DFT results

When Mg2Pd6B (P4/mmm) is calculated with r2SCAN meta-GGA, the interband ε2 (0.5 eV) is 40, the interband ε2 (0.75 eV) is 35, the interband ε2 (1 eV) is 39, the interband ε2 (1.25 eV) is 42, the interband ε2 (1.5 eV) is 35 and the interband ε2 (2 eV) is 21.

We ran r2SCAN meta-GGA on MnNi5 (Cm) and found that its volume is 11.1 Å³/atom.

When a random alloy of Hf0.25Zr0.75O2 (Pbca) is calculated with HSE06 hybrid DFT, the theoretical band gap with spin-orbit coupling is 5.47 eV, the theoretical least direct gap is 5.63 eV and the theoretical gap bowing is 0.31 eV.

We ran r2SCAN + spin-orbit coupling on CdInAsS (R3m) (remark: The undoped crystal's own electrons and holes change the coefficient by 10 μV/K or more up to 10¹⁸ per cm³ at 600 K and up to 10¹⁹ at 900 K, and the second set's often at heavier doping and lower temperature too. Those values, of which some even have their sign reversed, hang on the gap, and on giving electrons and holes the same relaxation time. r2SCAN usually makes a gap too narrow. HSE06 gives these bands a gap of 0.80 eV) and found that its undoped conductivity over relaxation time (300 K) is 9.1e-05 ×10¹⁸ per Ω m s, its undoped conductivity over relaxation time (600 K) is 0.026 ×10¹⁸ per Ω m s and its undoped conductivity over relaxation time (900 K) is 0.22 ×10¹⁸ per Ω m s.

We ran r2SCAN with HSE06 band edges on interstitial S (S_i) in zinc blende magnesium sulfide (in the growth regime where the defect forms most readily) and found that its formation energy with Fermi level at valence band top (charge +3) is 0.13 eV, its formation energy with Fermi level at valence band top (charge +2) is -0.17 eV, its formation energy with Fermi level at valence band top (charge +1) is 0.69 eV, its formation energy with Fermi level at valence band top (charge 0) is 1.56 eV, its formation energy with Fermi level at valence band top (charge -1) is 5.84 eV and its formation energy with Fermi level at valence band top (charge -2) is 9.30 eV.

When Rb2KDyF6 (P21/c) is calculated with HSE06 hybrid DFT (remark: 4f levels left out), the theoretical least direct gap is 8.65 eV.

When Rb2PbZr3O8 (R3m) is calculated with r2SCAN meta-GGA, the nearest neighbours (Zr–O) is 2.03 Å, the nearest neighbours (Pb–O) is 2.23 Å and the nearest neighbours (Rb–O) is 2.69 Å.

We ran r2SCAN meta-GGA on BaAu2Zn5 (Immm) and found that its unscreened plasma energy of free electrons is 5.42 eV, its least unscreened plasma energy over polarisations is 4.79 eV, its lowest plasmon is 10.79 eV, its plasmonic quality −ε1/ε2 at 633 nm is 0.73, its sunlight absorbed by an opaque piece is 27 % and its daylight through a 10 nm film is 22 %.

We ran r2SCAN meta-GGA on Fe2Pt5Al (Pbam) and found that its net magnetic moment is 0.00 μB/atom.

We ran r2SCAN+U on Mn2Fe3Cr(PO4)6 (P1) and found that its elastic constant (C44) is 58.0 GPa, its elastic constant (C55) is 54.7 GPa, its elastic constant (C66) is 48.9 GPa, its elastic constant (C14) is 4.3 GPa, its elastic constant (C15) is 12.4 GPa and its elastic constant (C16) is -4.1 GPa.

We ran r2SCAN with HSE06 band edges on a Eu-for-Ca substitution (Eu_Ca) in orthorhombic perovskite calcium zirconium sulfide (remark: Its formation energy is below zero at every Fermi level, so either the crystal takes up this defect in bulk, or a competing phase that would limit it isn't listed) and found that its zero phonon line (electron capture at charge +1) is 1.21 eV, its relaxation energy (electron capture at charge +1) is 0.24 eV, its mean phonon energy (electron capture at charge +1) is 33 meV, its lower bound on the Huang Rhys factor (electron capture at charge +1) is 7.3, its classical barrier to nonradiative capture (electron capture at charge +1) is 0.98 eV and its emission peak if radiative (electron capture at charge +1) is 0.97 eV.

When C12H8Cl5NO (P-1) is calculated with HSE06 hybrid DFT, the theoretical least direct gap is 4.28 eV and the theoretical band gap with spin-orbit coupling is 4.17 eV.

When PdAgAl2 (P4/mmm) is calculated with r2SCAN meta-GGA, the mean Bader basin volume (Pd) is 22.6 Å³, the mean Bader basin volume (Ag) is 21.2 Å³ and the mean Bader basin volume (Al) is 8.3 Å³.

When an O vacancy (V_O) in Sr2Bi2O2Se3 (C2/m) is calculated with HSE06 hybrid DFT (remark: further charges may be stable), the transition level above valence band (+2/0) is 0.81 eV and the transition level below conduction band (+2/0) is 0.88 eV.

We ran HSE12 on ScZn2SbS5O (P1) and found that its theoretical band gap is 1.38 eV.

We ran r2SCAN meta-GGA on Zn4OS3 (P-43m) (remark: signs depend on the cell's orientation) and found that its piezoelectric stress coefficient (e14) is -0.27 C/m².

When Ba2SrReO6 (R-3) is calculated with r2SCAN shifted to the HSE06 gap, the refractive index at 589 nm (across c) is 0.36 and the refractive index at 589 nm (along c) is 0.02.

When Sc4AsTe2Se (P2/m) is calculated with r2SCAN meta-GGA, the elastic constant (C11) is 135 GPa, the elastic constant (C12) is 40.9 GPa, the elastic constant (C13) is 51.3 GPa, the elastic constant (C22) is 137 GPa, the elastic constant (C23) is 52.3 GPa and the elastic constant (C33) is 128 GPa.

When Ru2PtCuAl2 (P4/mmm) is calculated with DFT (PBEsol), the density of states within about 0.4 eV of the Fermi level is 0.819 states/eV per atom.

We ran r2SCAN+rVV10 on Rb2HgAuI6 (C2/m) and found that its net magnetic moment is 0.00 μB/atom.

When NiCr5S8 (P-1) is calculated with r2SCAN meta-GGA, the bulk modulus is 84 GPa.

When L21 Pd2TiIn is calculated with Meep, on r2SCAN, the wire-grid extinction ratio at 365 nm is 37.4 dB and the wire-grid transmittance at 365 nm is 63 %.

We ran r2SCAN meta-GGA on ZrPd12In3 (P4/mmm) and found that its states at the Fermi level per eV per atom of its element (Zr 4d) is 0.43, its states at the Fermi level per eV per atom of its element (Pd 4d) is 0.54, its states at the Fermi level per eV per atom of its element (In 5s) is 0.16 and its states at the Fermi level per eV per atom of its element (In 5p) is 0.15.

Measurements on TeO2 (tetragonal, P41212) find a bulk modulus of 44.4 GPa. We ran r2SCAN+rVV10 on tellurium dioxide (P212121) and found that its bulk modulus is 35 GPa.